{"formula": "BeC2", "sg": "P42/mnm", "xc": "LDA", "volume [Å³ per atom]": 9.0}
{"formula": "Sn5Pb4Si3", "sg": "P3m1", "case": "-1.5% biaxial strain in the (11-20) plane", "xc": "r²SCAN", "density of electronic states g(E) within roughly 0.4 eV on either side of the Fermi level [states/eV per atom]": 0.185, "strain-induced change in total energy [meV per atom]": 4.152, "average in-plane stress (tensile positive) [GPa]": -1.315}
{"formula": "SrZr5N7", "sg": "Cmcm, no. 63", "xc": "r²SCAN", "plasma energy ħω_p [eV]": 2.36, "Fermi-surface rms average of vF [×10⁵ m/s]": 4.59, "bulk resistivity × electron mean free path [×10⁻¹⁶ Ω m²]": 48.7, "ħω_p,min [eV]": 0.45, "maximum plasma frequency [eV]": 3.73, "resistivity × MFP along the best axis [×10⁻¹⁶ Ω m²]": 20.9}
{"formula": "C16H18N2O3", "sg": "P2_1, no. 4", "xc": "r2SCAN+rVV10", "volume [Å³ per atom]": 8.6}
{"formula": "Ag4CdHf2OF12", "sg": "C2/m, no. 12", "xc": "r2SCAN+rVV10", "modulus of rigidity (G) [GPa]": 16, "E [GPa]": 43}
{"formula": "PbO2", "sg": "I4/m, no. 87", "xc": "PBEsol", "wavenumber of the lowest-lying optical phonon at the Brillouin zone centre (negative if imaginary) [cm^-1]": 47.07}
{"formula": "Sc5Rh2Ga5", "sg": "Immm", "xc": "r²SCAN", "formation enthalpy [eV atom⁻¹]": -0.80}
{"formula": "Rb3Ca2PaO6", "sg": "C2/m, no. 12", "xc": "r²SCAN", "b-axis hole effective mass [m0]": 3.1, "mh at 11° to the (001) plane normal [m0]": 4.7, "hole effective mass at 11 degrees from the crystallographic a direction [m0]": 7.0}
{"formula": "C10H12N2O10S2Zn", "sg": "P2_1/c, no. 14", "xc": "r2SCAN+rVV10", "average net Bader charge per N atom [e]": -1.38, "average net Bader charge per H atom [e]": 0.37, "average net Bader charge per Zn atom [e]": 1.45, "average net Bader charge per C atom [e]": 0.34, "average net Bader charge per O atom [e]": -1.34, "average net Bader charge per S atom [e]": 3.43}
{"formula": "La3CoWO6S3", "sg": "P63/m", "case": "W vacancy", "xc": "r2SCAN with HSE06 band edges", "zero-phonon transition energy for electron capture by the q = -5 defect [eV]": 0.80, "Franck-Condon shift dFC for capture of an electron by a center of charge -5 [eV]": 0.35, "mean phonon energy Eph for capture of an electron by the -5 charge state [meV]": 35, "Huang–Rhys factor (lower bound) for electron capture in the -5 charge state": 10.1, "classical barrier for electron capture by multiphonon emission at a center of charge -5 [eV]": 0.14, "emission peak energy for radiative electron capture in charge state -5 [eV]": 0.45}
{"formula": "BeS", "sg": "R3m", "xc": "r2SCAN shifted to the HSE06 gap", "E_onset (direct absorption, α = 1/μm) [eV]": 6.16, "calculated absorption onset relative to the band gap [eV]": 2.06, "E_onset (direct absorption, α = 10/μm) [eV]": 6.76, "α_dir(589 nm) [per μm]": 0.00, "ideal PCE at 0.5 μm absorber thickness (direct transitions only) [%]": 0.0}
{"formula": "AgCu", "sg": "P4/mmm, no. 123", "xc": "r²SCAN", "a [Å]": 2.774, "lattice parameter c [Å]": 3.754, "crystallographic density Dx [g/cc]": 9.853, "avg. NN distance rNN [Å]": 2.715, "shortest bond length from Ag to its first coordination sphere [Å]": 2.715, "longest Ag–X distance (X = first-shell neighbor) [Å]": 2.774, "measured": "AgCu (amorphous): density 9.75 g/cm³ (metallic glass)"}
{"formula": "Co2Ni3PtSi6", "sg": "Pm, no. 6", "xc": "PET-OMat-S (machine-learned potential)", "aggregate shear-wave velocity VS [km/s]": 3.014, "θD from the mean sound velocity [K]": 438.9}
{"formula": "KAgC2", "sg": "P4/mmm", "xc": "HSE06", "calculated minimum direct band gap [eV]": 3.608}
{"formula": "Bi4PoTe4Se", "sg": "C2/m, no. 12", "xc": "r2SCAN with spin-orbit coupling", "energy gap at the r²SCAN level with spin–orbit interaction [eV]": 0.11}
{"formula": "Na2SbBr5", "sg": "C2, no. 5", "xc": "r2SCAN+rVV10", "electron effective mass m* [m0]": 0.34}